Task: estimate the r2SCAN result for Ti3Pt5 in P2/m.
Answer: average nearest-neighbor distance at the 12-coordinate Ti site 2.787 Å